First-principles data

Hf2Pb2C (R-3m)
functional: PBEsol
volume: 20.6 Å³/atom